Computed values

* BaSr2Mn2Si4O14 (space group C2): r²SCAN+U total magnetic moment per formula unit 8.00 μB
* AuSbF$_{2}$ (space group Cmcm): r²SCAN+rVV10 total magnetic moment per formula unit 0.00 μB
* K$_{2}$Zn$_{3}$H$_{8}$ (space group P4bm): r²SCAN total magnetic moment per formula unit 0.00 μB
* LaPdGe (space group Pnma): r²SCAN total magnetic moment per formula unit 0.00 μB
* LiMg$_{7}$GeV$_{15}$O$_{32}$ (space group R3): r²SCAN+U total magnetic moment per formula unit 0.00 μB
* SmCrO$_{3}$ (space group Pnma): r²SCAN (remark: in its own antiferromagnetic order; 4f moments left out) total magnetic moment per formula unit 0.00 μB
* orthorhombic LaGaO$_{3}$ (space group Pnma): r²SCAN total magnetic moment per formula unit 0.00 μB
* AgCo$_{2}$Ni (space group I4/mmm): BLYP (remark: another spin order may be lower) total magnetic moment per formula unit 3.99 μB
* CaB$_{2}$C$_{6}$ (space group Fmm2): HSEsol total magnetic moment per formula unit 0.00 μB
* double perovskite Ba$_{2}$NiWO$_{6}$: MS2 (remark: in its own antiferromagnetic order) total magnetic moment per formula unit 0.00 μB
* MgFeRh$_{2}$ (space group Fm$\bar{3}$m): r²SCAN total magnetic moment per formula unit 4.39 μB
* Mg$_{3}$VO$_{4}$ (space group Cmm2): r²SCAN total magnetic moment per formula unit 0.00 μB